Computed values

r2SCAN+rVV10 run on rhombohedral Hg11Sr3Te2 (space group R-3m, no. 166) finished: total magnetic moment = 0.00 μB/formula unit